| compound | space group | system | theory | median speed (heat carriers along the worst direction) [km/s] | median lifetime (heat carriers along the worst direction) [ps] |
|---|---|---|---|---|---|
| LaMg2TaN4 | Pmn21 | at 600 K | r²SCAN | 1.9 | 14 |